Formula & Space group & Functional & Result \\
\hline
FeNi4Ir & Cmmm & r²SCAN & second-order elastic constant C11 311 GPa; second-order elastic constant C12 182 GPa; second-order elastic constant C13 190 GPa; second-order elastic constant C22 319 GPa; second-order elastic constant C23 184 GPa; second-order elastic constant C33 314 GPa \\
Zr10CoSb5 & I422 & r²SCAN & second-order elastic constant C11 229 GPa; second-order elastic constant C12 92.4 GPa; second-order elastic constant C13 64.3 GPa; second-order elastic constant C33 181 GPa; second-order elastic constant C44 45.4 GPa; second-order elastic constant C66 82.3 GPa \\